Calculated properties

DFT-r2SCAN predicts that SnBrCl (P3m1) has a cell volume V (3 atoms) of 100.9 Å³ and a volume per atom of 33.65 Å³.
MACE-MPA-0 (machine-learned potential) predicts that Hf4InC2As (P-6m2) has a unit cell volume (Z = 1) of 134.6 Å³.
DFT-HSE06 gives LaAu3Al2 (P6/mmm) a conventional cell volume of 120.7 Å³ and a number of atoms in the cell of 6.
DFT-r2SCAN predicts that Ti2W13Fe (R-3m) has a volume of the conventional unit cell (hexagonal axes, Z = 3) of 749.8 Å³.
r2SCAN+U gives BaYZn3CoO7 (Cmc21) a unit cell volume (Z = 4) of 716.6 Å³ and a volume per atom of 13.78 Å³.
PET-OMAD-S (machine-learned potential) gives BaMg2Sn2 (P4/nmm) a cell volume V (Z = 4) of 569.9 Å³.
DFT-HSE06 predicts that La2Rh3Zn (R-3m) has a volume of the conventional unit cell (hexagonal axes) of 340.8 Å³ and a number of atoms in the cell of 18.
HSE06+D3(BJ) predicts that alpha-tin monoxide (P4/nmm) has a unit cell volume (4 atoms) of 66.17 Å³.
SCAN gives Hf2TiRuN4 (Pmmm) a unit cell volume (8 atoms) of 84.89 Å³.
MACE-MPA-0 (machine-learned potential) gives HfZrC2 (R-3m) a volume of the conventional unit cell (hexagonal axes, 24 atoms) of 309.7 Å³ and a volume per atom of 12.90 Å³.
SevenNet-0 (machine-learned potential) gives GeTiO4 (Cmmm) a unit-cell volume (Z = 2) of 123.0 Å³.
DFT-HSE06 predicts that Al6BAs7 (R3m) has a volume of the conventional unit cell (hexagonal axes, Z = 3) of 909.5 Å³ and a volume per atom of 21.66 Å³.
BEEF-vdW predicts that Pd5ZnSb (P4/mmm) has a unit-cell volume of 121.4 Å³, a number of formula units Z of 1 and a volume per atom of 17.35 Å³.
revPBE gives AuNi2Sn (Fm-3m) a unit cell volume of 244.7 Å³, a number of atoms in the cell of 16 and a volume per atom of 15.30 Å³.
r2SCAN+rVV10 predicts that Sn2Nb2O5 (P21/c) has a unit-cell volume of 1134 Å³ and a number of atoms in the cell of 72.
PET-MAD-S 1.6 (machine-learned potential) gives NbMo5 (P4/mmm) a volume of the unit cell (6 atoms) of 96.68 Å³.